{"formula": "non-crystalline Mg0.56Si0.33Al0.06Ti0.05O1.41", "xc": "a learned potential", "ρ_mass [g/cm³]": 2.793, "atomic number density [atoms/nm³]": 81.979, "average coordination number of the cations": 4.552}
{"formula": "ScHf5Zr3", "sg": "P63/mcm", "xc": "DFT (r2SCAN)", "wavelength of the dip in R(λ) [nm]": 600, "R at the reflectance dip [%]": 51}
{"formula": "Hf2CB", "sg": "I41/amd", "case": "on the lattice of Hf2CN", "xc": "DFT (r2SCAN)", "basal-plane ρ_e-ph at 300 K [μΩ-cm]": 5.289, "phonon-limited resistivity along the c axis at 300 K [μΩ-cm]": 9.825, "λ_e-ph": 0.265, "electron MFP at 300 K [nm]": 18.07}
{"formula": "SrLuF5", "sg": "Immm", "xc": "hybrid DFT (HSE06)", "theoretical E_g [eV]": 8.27}
{"formula": "GaPOSe3", "sg": "P1", "xc": "DFT (r2SCAN)", "maximum squared thickness-shear coupling factor [%]": 1.9, "largest effective transverse piezoelectric coefficient of a clamped film [C/m²]": 0.20, "maximum thin-film energy harvesting figure of merit [GPa]": 0.56}
{"formula": "Cu3TiCl2F6", "sg": "P-1", "xc": "r²SCAN+U", "distance to the convex hull [meV/atom]": 60, "mass per unit volume [g/cm³]": 3.35}
{"formula": "V4Ga3Ge", "sg": "P4/mmm", "xc": "DFT (PBEsol)", "mass per unit volume [g/cm³]": 7.44, "decomposition energy ΔE_d (compound minus competing phases) [meV/atom]": 154, "electronic density of states at the Fermi level N(E_F) [per eV per atom]": 0.87}
{"formula": "Y5NiPb3", "sg": "P63/mcm", "case": "neutral Y(Ni), 36-atom cell", "xc": "DFT (PBEsol)", "mean density of states in a window of roughly ±0.4 eV centred on E_F [states/eV per atom]": 0.822}
{"formula": "Cu2MnAlTe4", "sg": "I-42m", "xc": "r²SCAN+rVV10", "d ln M/d ln V": 0.48, "B [GPa]": 54.7}
{"formula": "Zr5In2Si2", "sg": "Cmce", "xc": "DFT (r2SCAN)", "average Bader volume per Zr atom [Å3]": 16.6, "average Bader volume per In atom [Å3]": 30.0, "average Bader volume per Si atom [Å3]": 22.4}
{"formula": "BeInCl3", "sg": "C2/m", "xc": "r²SCAN+rVV10", "NN Be–Cl separation [angstrom]": 1.98, "NN In–Cl separation [angstrom]": 3.10}
{"formula": "Sc2Pd3Cu2", "sg": "C2/m", "xc": "DFT (r2SCAN)", "minimum Cu–Cu interatomic distance [angstrom]": 2.59, "NN Pd–Cu separation [angstrom]": 2.64, "NN Sc–Pd separation [angstrom]": 2.71}
{"formula": "NaAgCdCl4", "sg": "Imma", "xc": "r²SCAN+rVV10", "volume per atom [A^3/atom]": 24.6}
{"formula": "Pnma SrRuO3(010) on Fm-3m YSe(100)", "xc": "r²SCAN+rVV10", "work of separation [J m⁻²]": 4.76, "shortest nearest-neighbor distance across the interface [angstrom]": 2.14, "Φ(SrRuO3) − Φ(YSe) [eV]": 2.27}
{"formula": "InP(110)/GaSb(110) junction", "xc": "r²SCAN+rVV10 with dielectric-dependent hybrid r²SCAN band edges", "remark": "this method missed its lab check", "conduction band offset E_c(InP) − E_c(GaSb) [eV]": -0.13}
{"formula": "calcite-type FeBO3", "case": "at 600 K", "xc": "r²SCAN+U", "ω at 50% κ_ph accumulation [1/cm]": 129, "ω at 90% κ_ph accumulation [1/cm]": 287}